Computed values

monoclinic GeNiZr₂ in P2₁/m by PBEsol -> conventional cell volume 139.6 Å³, number of atoms in the cell 8, volume per atom 17.45 Å³
hexagonal AuGaZr in P6̄m2 by r²SCAN -> conventional cell volume (Z = 2) 111.1 Å³, volume per atom 18.51 Å³
L21 AlNi₂Ta by MACE-MPA-0 (machine-learned potential) -> conventional cell volume 213.0 Å³, number of atoms in the cell 16, volume per atom 13.31 Å³
KLaTi2O6 in Amm2 by SevenNet-l3i5 (machine-learned potential) -> conventional cell volume 246.4 Å³, number of atoms in the cell 20, volume per atom 12.32 Å³
orthorhombic AuKSb in Cmcm by r²SCAN -> conventional cell volume (Z = 8) 783.4 Å³
Zr4Pb3C2 in P3m1 by r²SCAN -> conventional cell volume (9 atoms) 179.9 Å³
rhombohedral CSbZr₂ in R3̄m by LDA -> conventional cell volume (hexagonal axes) 209.5 Å³, number of atoms in the cell 12
MgCl2 in P-3m1 by PBE -> conventional cell volume 79.56 Å³, number of formula units Z 1
orthorhombic CuI₂Li₄N in Immm by PBEsol+U -> conventional cell volume (16 atoms) 311.2 Å³
diamond cubic Si in Fd-3m by PBEsol -> conventional cell volume (8 atoms) 160.4 Å³
monoclinic CdPbSe₄Sn₂ in P2/m by BEEF-vdW -> conventional cell volume (8 atoms) 226.1 Å³
CsNaMnAs2O6 in Pc by r²SCAN+U -> conventional cell volume 442.6 Å³, number of formula units Z 2, volume per atom 20.12 Å³